DFT results

With r2SCAN+rVV10, we obtain for Ta7Se2S [C2/m] a bulk modulus K of 119 GPa.

With r2SCAN+D3(BJ), we obtain for Bi3SbSe4Cl4 [Cm] a bulk modulus K of 19 GPa.

Calculations on Cu5Co3Ni6 [Cm] with PET-OMat-S (machine-learned potential) yield a bulk modulus K of 179 GPa.

Calculations on NbGeSi2O8 [Pm] with MACE-MPA-0 (machine-learned potential) yield a bulk modulus K of 231 GPa.

Calculations on La3Ti2Ge2Si2N11 [P42bc] with r2SCAN yield a bulk modulus K of 113 GPa.

With r2SCAN, we obtain for HfNbO4 [I41md] a bulk modulus K of 231 GPa.

With r2SCAN, we obtain for AgGaGe2O6 [C2/c] a bulk modulus K of 59 GPa.

Calculations on ordered YGa0.75Al0.25 [Pmm2] with r2SCAN yield a bulk modulus K of 70 GPa.

With r2SCAN, we obtain for BaPt(PO4)2 [C2/m] a bulk modulus K of 75 GPa.

Calculations on monoclinic Gd2WO6 with r2SCAN yield a bulk modulus K of 125 GPa.

With r2SCAN, we obtain for HoPtAl [Pnma] a bulk modulus K of 126 GPa.

Calculations on La3RhPdPtSn3 [P-6] with r2SCAN yield a bulk modulus K of 96 GPa.